DFT results

BLYP predicts that SrZnO2 (Cmcm) has a heat of formation of -2.4 eV atom⁻¹.
r2SCAN with HSE06 band edges gives a Ta vacancy in Ta9VO25 (I-4, tetragonal) (site 8g at 0.12 0.68 1.0) (remark: further charges may be stable) a N_unpaired (q = +2) of 1, a N_unpaired (q = -1) of 2 and a N_unpaired (q = -5) of 0.00.